crystal	symmetry	functional	result
Mg3Ni3MnO8	R-3m, #166	r2SCAN+U	mean on site force constant (Mg) 177 N/m; mean on site force constant (Ni) 202 N/m; mean on site force constant (Mn) 513 N/m; mean on site force constant (O) 209 N/m
Cs4RuO4	C2/m	r2SCAN+rVV10	mean on site force constant (Cs) 48 N/m; mean on site force constant (Ru) 386 N/m; mean on site force constant (O) 143 N/m
CaVOSe2	C2/m, #12	r²SCAN	mean on site force constant (Ca) 88 N/m; mean on site force constant (V) 162 N/m; mean on site force constant (O) 173 N/m; mean on site force constant (Se) 98 N/m
zinc sulfide	P6_3mc, #186	r²SCAN	mean on site force constant (Zn) 113 N/m; mean on site force constant (S) 156 N/m
Y3ReO7	C222_1, #20	r²SCAN	mean on site force constant (Y) 219 N/m; mean on site force constant (Re) 577 N/m; mean on site force constant (O) 197 N/m
TiRhAs	Pnma	r²SCAN	mean on site force constant (Ti) 125 N/m; mean on site force constant (Rh) 178 N/m; mean on site force constant (As) 216 N/m
Cs2CdBr2Cl2	I4/mmm, #139	r2SCAN+rVV10	mean on site force constant (Cs) 28 N/m; mean on site force constant (Cd) 85 N/m; mean on site force constant (Br) 38 N/m; mean on site force constant (Cl) 51 N/m
LuCuO2	P6_3/mmc, #194	r²SCAN	mean on site force constant (Lu) 227 N/m; mean on site force constant (Cu) 178 N/m; mean on site force constant (O) 211 N/m
AgAlSnTe4	I-4, #82	r2SCAN+rVV10	mean on site force constant (Ag) 50 N/m; mean on site force constant (Al) 130 N/m; mean on site force constant (Sn) 151 N/m; mean on site force constant (Te) 102 N/m
Ir3Sn7	Im-3m	r²SCAN	mean on site force constant (Ir) 180 N/m; mean on site force constant (Sn) 138 N/m
Sr5Au2O8	I4/mmm, #139	r²SCAN	mean on site force constant (Sr) 114 N/m; mean on site force constant (Au) 442 N/m; mean on site force constant (O) 153 N/m
Sr2LaCoMnO7	Cm, #8	r2SCAN+U	mean on site force constant (Sr) 122 N/m; mean on site force constant (La) 172 N/m; mean on site force constant (Co) 347 N/m; mean on site force constant (Mn) 325 N/m; mean on site force constant (O) 128 N/m
Ho2ZnS4	Pnma, #62	r²SCAN	mean on site force constant (Ho) 131 N/m; mean on site force constant (Zn) 106 N/m; mean on site force constant (S) 119 N/m
Ba2TaN3	C2/c, #15	r²SCAN	mean on site force constant (Ba) 85 N/m; mean on site force constant (Ta) 645 N/m; mean on site force constant (N) 202 N/m
TiCu3	Pmmn, #59	r²SCAN	mean on site force constant (Ti) 149 N/m; mean on site force constant (Cu) 111 N/m
Cs2BeF4	Pnma	r²SCAN	mean on site force constant (Cs) 38 N/m; mean on site force constant (Be) 299 N/m; mean on site force constant (F) 111 N/m
ordered Hg0.25Zn0.75S	P-43m, #215	r²SCAN	mean on site force constant (Hg) 84 N/m; mean on site force constant (Zn) 102 N/m; mean on site force constant (S) 144 N/m
silicon ditelluride	I-42d, #122	r2SCAN+rVV10	mean on site force constant (Si) 184 N/m; mean on site force constant (Te) 109 N/m
ZnMnGa4S8	P-4, #81	r²SCAN	mean on site force constant (Zn) 102 N/m; mean on site force constant (Mn) 119 N/m; mean on site force constant (Ga) 185 N/m; mean on site force constant (S) 152 N/m
InMoSbO6	P42nm	r²SCAN	mean on site force constant (In) 279 N/m; mean on site force constant (Mo) 414 N/m; mean on site force constant (Sb) 501 N/m; mean on site force constant (O) 217 N/m
Li2BaSiO4	P63cm	r²SCAN	mean on site force constant (Li) 87 N/m; mean on site force constant (Ba) 104 N/m; mean on site force constant (Si) 731 N/m; mean on site force constant (O) 256 N/m
gadolinium fluoride sulfate	Pnma, #62	r²SCAN	mean on site force constant (Gd) 231 N/m; mean on site force constant (S) 1260 N/m; mean on site force constant (O) 372 N/m; mean on site force constant (F) 92 N/m
Mg30CdZnO32	P4/mmm, #123	r²SCAN	mean on site force constant (Mg) 187 N/m; mean on site force constant (Cd) 244 N/m; mean on site force constant (Zn) 153 N/m; mean on site force constant (O) 195 N/m
CaMg2WN4	Pmn2_1, #31	r²SCAN	mean on site force constant (Ca) 142 N/m; mean on site force constant (Mg) 158 N/m; mean on site force constant (W) 815 N/m; mean on site force constant (N) 276 N/m
Cs2PdSb2	Cmcm, #63	r2SCAN+rVV10	mean on site force constant (Cs) 25 N/m; mean on site force constant (Pd) 98 N/m; mean on site force constant (Sb) 101 N/m
Sr6MnIn(BO3)6	P-1, #2	r2SCAN+U	mean on site force constant (Sr) 118 N/m; mean on site force constant (Mn) 329 N/m; mean on site force constant (In) 259 N/m; mean on site force constant (B) 612 N/m; mean on site force constant (O) 300 N/m